Computed values

crystal	space group	system	theory	average Au 4f7/2 screening shift [eV]
Au<sub>4</sub>Pb	I4/m	element: Au	r²SCAN	0.10